With r2SCAN+rVV10, we obtain for monoclinic Rb6H5Cl (C2/m) an RMS atomic displacement (Rb, a axis, 298 K) of 0.176 Å, a square root of the b-axis mean-square displacement of Rb at 298 K of 0.177 Å, a root-mean-square displacement of rubidium along the c axis at 298 K of 0.177 Å, an RMS atomic displacement (H, a axis, 298 K) of 0.218 Å, a square root of the b-axis mean-square displacement of H at 298 K of 0.218 Å and a root-mean-square displacement of hydrogen along the c axis at 298 K of 0.218 Å.

Calculations on tetragonal CsAgF3 (I4/mcm) with DFT (r2SCAN) yield a root-mean-square displacement of cesium along the c axis at 298 K of 0.122 Å, a 298 K rms displacement ⟨u_⊥c²⟩^(1/2) of cesium atoms of 0.128 Å, a root-mean-square displacement of silver along the c axis at 298 K of 0.085 Å, a 298 K rms displacement ⟨u_⊥c²⟩^(1/2) of silver atoms of 0.100 Å, a root-mean-square displacement of fluorine along the c axis at 298 K of 0.132 Å and a 298 K rms displacement ⟨u_⊥c²⟩^(1/2) of fluorine atoms of 0.139 Å.

Calculations on monoclinic KEu2I5 (P2_1/c) with r2SCAN+rVV10 yield an RMS atomic displacement (K, a axis, 298 K) of 0.184 Å, a square root of the b-axis mean-square displacement of K at 298 K of 0.194 Å, a root-mean-square displacement of potassium along the c axis at 298 K of 0.226 Å, an RMS atomic displacement (Eu, a axis, 298 K) of 0.132 Å, a square root of the b-axis mean-square displacement of Eu at 298 K of 0.136 Å and a root-mean-square displacement of europium along the c axis at 298 K of 0.138 Å.

With r2SCAN+U, we obtain for Cs2CoO3 (Cmce) an RMS atomic displacement (O, a axis, 298 K) of 0.124 Å, a square root of the b-axis mean-square displacement of O at 298 K of 0.143 Å and a root-mean-square displacement of oxygen along the c axis at 298 K of 0.130 Å.

Calculations on tetragonal K2YbMgBi2 (P-4m2) with r2SCAN+rVV10 yield a root-mean-square displacement of bismuth along the c axis at 298 K of 0.124 Å and a 298 K rms displacement ⟨u_⊥c²⟩^(1/2) of bismuth atoms of 0.121 Å.

Calculations on monoclinic Cu2In2TeS3 (C2) with DFT (r2SCAN) yield an RMS atomic displacement (Te, a axis, 298 K) of 0.103 Å, a square root of the b-axis mean-square displacement of Te at 298 K of 0.099 Å, a root-mean-square displacement of tellurium along the c axis at 298 K of 0.105 Å, an RMS atomic displacement (S, a axis, 298 K) of 0.103 Å, a square root of the b-axis mean-square displacement of S at 298 K of 0.102 Å and a root-mean-square displacement of sulfur along the c axis at 298 K of 0.102 Å.

With DFT (r2SCAN), we obtain for orthorhombic NaSmGeO4 (Pnma) an RMS atomic displacement (Ge, a axis, 298 K) of 0.071 Å, a square root of the b-axis mean-square displacement of Ge at 298 K of 0.078 Å, a root-mean-square displacement of germanium along the c axis at 298 K of 0.072 Å, an RMS atomic displacement (O, a axis, 298 K) of 0.093 Å, a square root of the b-axis mean-square displacement of O at 298 K of 0.097 Å and a root-mean-square displacement of oxygen along the c axis at 298 K of 0.091 Å.

Calculations on tetragonal ScIn(AsO4)2 (I-4m2) with DFT (r2SCAN) yield a root-mean-square displacement of scandium along the c axis at 298 K of 0.064 Å, a 298 K rms displacement ⟨u_⊥c²⟩^(1/2) of scandium atoms of 0.069 Å, a root-mean-square displacement of indium along the c axis at 298 K of 0.063 Å, a 298 K rms displacement ⟨u_⊥c²⟩^(1/2) of indium atoms of 0.067 Å, a root-mean-square displacement of arsenic along the c axis at 298 K of 0.052 Å and a 298 K rms displacement ⟨u_⊥c²⟩^(1/2) of arsenic atoms of 0.065 Å.

With r2SCAN+U, we obtain for trigonal AgNiGaF6 (P-31c) a root-mean-square displacement of fluorine along the c axis at 298 K of 0.144 Å and a 298 K rms displacement ⟨u_⊥c²⟩^(1/2) of fluorine atoms of 0.123 Å.

Calculations on monoclinic Ni2Te3O8 (C2/c) with r2SCAN+U yield an RMS atomic displacement (Ni, a axis, 298 K) of 0.082 Å, a square root of the b-axis mean-square displacement of Ni at 298 K of 0.079 Å, a root-mean-square displacement of nickel along the c axis at 298 K of 0.077 Å, an RMS atomic displacement (Te, a axis, 298 K) of 0.080 Å, a square root of the b-axis mean-square displacement of Te at 298 K of 0.082 Å and a root-mean-square displacement of tellurium along the c axis at 298 K of 0.077 Å.

With DFT (r2SCAN), we obtain for Mg3InGaO6 (R3m) a root-mean-square displacement of magnesium along the c axis at 298 K of 0.078 Å, a 298 K rms displacement ⟨u_⊥c²⟩^(1/2) of magnesium atoms of 0.074 Å, a root-mean-square displacement of indium along the c axis at 298 K of 0.080 Å, a 298 K rms displacement ⟨u_⊥c²⟩^(1/2) of indium atoms of 0.061 Å, a root-mean-square displacement of gallium along the c axis at 298 K of 0.062 Å and a 298 K rms displacement ⟨u_⊥c²⟩^(1/2) of gallium atoms of 0.065 Å.

With DFT (r2SCAN), we obtain for MnFe6Ge6 (P6/mmm) a root-mean-square displacement of manganese along the c axis at 298 K of 0.141 Å, a 298 K rms displacement ⟨u_⊥c²⟩^(1/2) of manganese atoms of 0.133 Å, a root-mean-square displacement of iron along the c axis at 298 K of 0.067 Å, a 298 K rms displacement ⟨u_⊥c²⟩^(1/2) of iron atoms of 0.067 Å, a root-mean-square displacement of germanium along the c axis at 298 K of 0.070 Å and a 298 K rms displacement ⟨u_⊥c²⟩^(1/2) of germanium atoms of 0.080 Å.

Calculations on triclinic LaB2O4Cl (P-1) with DFT (r2SCAN) yield an RMS atomic displacement (O, a axis, 298 K) of 0.078 Å, a square root of the b-axis mean-square displacement of O at 298 K of 0.077 Å, a root-mean-square displacement of oxygen along the c axis at 298 K of 0.128 Å, an RMS atomic displacement (Cl, a axis, 298 K) of 0.141 Å, a square root of the b-axis mean-square displacement of Cl at 298 K of 0.109 Å and a root-mean-square displacement of chlorine along the c axis at 298 K of 0.099 Å.

Calculations on orthorhombic Y2AlSi2 (Immm) with DFT (r2SCAN) yield an RMS atomic displacement (Si, a axis, 298 K) of 0.074 Å, a square root of the b-axis mean-square displacement of Si at 298 K of 0.074 Å and a root-mean-square displacement of silicon along the c axis at 298 K of 0.077 Å.

Calculations on monoclinic potassium hexaiodorhenate(IV) (P2_1/c) with r2SCAN+rVV10 yield an RMS atomic displacement (I, a axis, 298 K) of 0.179 Å, a square root of the b-axis mean-square displacement of I at 298 K of 0.181 Å and a root-mean-square displacement of iodine along the c axis at 298 K of 0.176 Å.

With r2SCAN+rVV10, we obtain for ZnInGaTe4 (I-4) a root-mean-square displacement of tellurium along the c axis at 298 K of 0.115 Å and a 298 K rms displacement ⟨u_⊥c²⟩^(1/2) of tellurium atoms of 0.112 Å.

Calculations on CdAlSbS (R3m) with r2SCAN+rVV10 yield a root-mean-square displacement of cadmium along the c axis at 298 K of 0.118 Å, a 298 K rms displacement ⟨u_⊥c²⟩^(1/2) of cadmium atoms of 0.136 Å, a root-mean-square displacement of aluminum along the c axis at 298 K of 0.108 Å, a 298 K rms displacement ⟨u_⊥c²⟩^(1/2) of aluminum atoms of 0.107 Å, a root-mean-square displacement of antimony along the c axis at 298 K of 0.106 Å and a 298 K rms displacement ⟨u_⊥c²⟩^(1/2) of antimony atoms of 0.102 Å.

Calculations on orthorhombic SrPdCd2 (Cmcm) with DFT (r2SCAN) yield an RMS atomic displacement (Sr, a axis, 298 K) of 0.117 Å, a square root of the b-axis mean-square displacement of Sr at 298 K of 0.102 Å, a root-mean-square displacement of strontium along the c axis at 298 K of 0.128 Å, an RMS atomic displacement (Pd, a axis, 298 K) of 0.110 Å, a square root of the b-axis mean-square displacement of Pd at 298 K of 0.110 Å and a root-mean-square displacement of palladium along the c axis at 298 K of 0.122 Å.

Calculations on MnFe3Te4 (Cm) with DFT (r2SCAN) yield an RMS atomic displacement (Mn, a axis, 298 K) of 0.112 Å, a square root of the b-axis mean-square displacement of Mn at 298 K of 0.116 Å, a root-mean-square displacement of manganese along the c axis at 298 K of 0.115 Å, an RMS atomic displacement (Fe, a axis, 298 K) of 0.131 Å, a square root of the b-axis mean-square displacement of Fe at 298 K of 0.129 Å and a root-mean-square displacement of iron along the c axis at 298 K of 0.126 Å.

Calculations on CuAl2O4 (Cm) with DFT (r2SCAN) yield an RMS atomic displacement (O, a axis, 298 K) of 0.068 Å, a square root of the b-axis mean-square displacement of O at 298 K of 0.069 Å and a root-mean-square displacement of oxygen along the c axis at 298 K of 0.069 Å.

With DFT (r2SCAN), we obtain for monoclinic Nd3Si2S8I (C2/c) an RMS atomic displacement (Nd, a axis, 298 K) of 0.097 Å, a square root of the b-axis mean-square displacement of Nd at 298 K of 0.095 Å, a root-mean-square displacement of neodymium along the c axis at 298 K of 0.100 Å, an RMS atomic displacement (Si, a axis, 298 K) of 0.092 Å, a square root of the b-axis mean-square displacement of Si at 298 K of 0.091 Å and a root-mean-square displacement of silicon along the c axis at 298 K of 0.083 Å.

With DFT (r2SCAN), we obtain for InSbO4 (Cmmm) an RMS atomic displacement (O, a axis, 298 K) of 0.077 Å, a square root of the b-axis mean-square displacement of O at 298 K of 0.092 Å and a root-mean-square displacement of oxygen along the c axis at 298 K of 0.065 Å.

Calculations on Ca5Ga2N4 (Cmce) with DFT (r2SCAN) yield an RMS atomic displacement (Ca, a axis, 298 K) of 0.092 Å, a square root of the b-axis mean-square displacement of Ca at 298 K of 0.088 Å, a root-mean-square displacement of calcium along the c axis at 298 K of 0.087 Å, an RMS atomic displacement (Ga, a axis, 298 K) of 0.106 Å, a square root of the b-axis mean-square displacement of Ga at 298 K of 0.072 Å and a root-mean-square displacement of gallium along the c axis at 298 K of 0.075 Å.

With r2SCAN+U, we obtain for monoclinic Sr2Ni(BO3)2 (C2/m) an RMS atomic displacement (Sr, a axis, 298 K) of 0.070 Å, a square root of the b-axis mean-square displacement of Sr at 298 K of 0.079 Å, a root-mean-square displacement of strontium along the c axis at 298 K of 0.089 Å, an RMS atomic displacement (Ni, a axis, 298 K) of 0.076 Å, a square root of the b-axis mean-square displacement of Ni at 298 K of 0.065 Å and a root-mean-square displacement of nickel along the c axis at 298 K of 0.075 Å.